Computed values

Formula & Symmetry & System & Method & Result \\
\hline
CaNi$_{2}$Ga & R$\bar{3}$m, No. 166 & - & PBEsol+DMFT & linear specific heat coefficient γ 7.668 mJ/(mol K²) \\
Pd$_{8}$Ga$_{2}$Bi & C2/m, No. 12 & - & r2SCAN & E above hull 20 meV/atom; crystal binding energy relative to isolated atoms 4.14 eV/atom; N(E$_{F}$) 0.42 per eV per atom; γ$_{bare}$ 10.8 mJ/(mol K²); ρ 11.42 g/cm^3; heat of formation with spin-orbit effects included -0.410 eV/atom \\
Sr$_{2}$FeCrAsO$_{3}$ & P4/nmm, No. 129 & - & r2SCAN & vibrational entropy at 50 K 13.6 J/(mol K); vibrational entropy at 100 K 56.0 J/(mol K); vibrational entropy at 200 K 139.2 J/(mol K); vibrational entropy at 298 K 203.2 J/(mol K); vibrational entropy at 600 K 331.2 J/(mol K); vibrational entropy at 1000 K 430.4 J/(mol K) \\
Ta$_{3}$VN$_{4}$ & P$\bar{6}$m2, No. 187 & (11$\bar{2}$0) slab, film thickness 4.3 Å & PBEsol+DMFT & linear specific heat coefficient γ 14.024 mJ/(mol K²) \\
Lu$_{5}$Tl$_{3}$ & P6$_{3}$/mcm, No. 193 & - & r2SCAN & E above hull 0.0 meV/atom; crystal binding energy relative to isolated atoms 3.85 eV/atom; N(E$_{F}$) 0.98 per eV per atom; γ$_{bare}$ 18.48 mJ/(mol K²); ρ 11.51 g/cm^3; heat of formation with spin-orbit effects included -0.418 eV/atom \\
AgZnPS$_{4}$ & I$\bar{4}$, No. 82 & - & r2SCAN & vibrational entropy at 50 K 32.2 J/(mol K); vibrational entropy at 100 K 79.1 J/(mol K); vibrational entropy at 200 K 156.8 J/(mol K); vibrational entropy at 298 K 214.2 J/(mol K); vibrational entropy at 600 K 326.9 J/(mol K); vibrational entropy at 1000 K 414.4 J/(mol K) \\
CrNi7 & P4/mmm & - & r2SCAN & E above hull 38 meV/atom; crystal binding energy relative to isolated atoms 4.47 eV/atom; N(E$_{F}$) 1.34 per eV per atom; γ$_{bare}$ 25.28 mJ/(mol K²); ρ 8.93 g/cm^3 \\
Mo$_{3}$S$_{4}$ & P$\bar{1}$, No. 2 & - & r2SCAN & vibrational entropy at 50 K 7.0 J/(mol K); vibrational entropy at 100 K 35.7 J/(mol K); vibrational entropy at 200 K 105.0 J/(mol K); vibrational entropy at 298 K 161.0 J/(mol K); vibrational entropy at 600 K 273.7 J/(mol K); vibrational entropy at 1000 K 361.2 J/(mol K) \\
Zr$_{3}$CoGe$_{2}$ & Pnma, No. 62 & - & r2SCAN & E above hull 29 meV/atom; crystal binding energy relative to isolated atoms 5.66 eV/atom; N(E$_{F}$) 0.53 per eV per atom; γ$_{bare}$ 7.56 mJ/(mol K²); ρ 7.21 g/cm^3 \\
ordered Sc$_{0.75}$In$_{0.25}$N & P4/nmm, No. 129 & - & PET-MAD, harmonic, at constant volume, on a structure that the potential relaxed and DFT didn't & harmonic phonon heat capacity at 298 K calculated with a machine-learned potential 38.8 J/(mol K) \\
BaPtGe$_{3}$ & I4mm, No. 107 & - & r2SCAN & vibrational entropy at 50 K 24.5 J/(mol K); vibrational entropy at 100 K 75.5 J/(mol K); vibrational entropy at 200 K 149.0 J/(mol K); vibrational entropy at 298 K 196.5 J/(mol K); vibrational entropy at 600 K 282.0 J/(mol K); vibrational entropy at 1000 K 345.5 J/(mol K) \\
TiNbFe$_{4}$ & F$\bar{4}$3m, No. 216 & - & r2SCAN & E above hull 15 meV/atom; crystal binding energy relative to isolated atoms 5.07 eV/atom; N(E$_{F}$) 0.82 per eV per atom; γ$_{bare}$ 11.64 mJ/(mol K²); ρ 7.52 g/cm^3 \\
Hf$_{3}$NbC$_{2}$N$_{2}$ & P$\bar{6}$m2, No. 187 & - & PBEsol+DMFT & linear specific heat coefficient γ 4.696 mJ/(mol K²) \\
FeB-type TiSi & - & - & PBEsol+DMFT & linear specific heat coefficient γ 1.336 mJ/(mol K²) \\
La3V2N6 & I4/mmm & - & r2SCAN & C$_{v}$(50 K) 35 J/(mol K); C$_{v}$(100 K) 96 J/(mol K); C$_{v}$(200 K) 177 J/(mol K); C$_{v}$(298 K) 218 J/(mol K); C$_{v}$(600 K) 257 J/(mol K); C$_{v}$(1000 K) 268 J/(mol K) \\
BaRuSb$_{2}$ & Cmcm, No. 63 & - & r2SCAN+rVV10 & E above hull 86 meV/atom; crystal binding energy relative to isolated atoms 4.27 eV/atom; N(E$_{F}$) 0.58 per eV per atom; γ$_{bare}$ 5.44 mJ/(mol K²); ρ 7.39 g/cm^3; heat of formation with spin-orbit effects included -0.639 eV/atom \\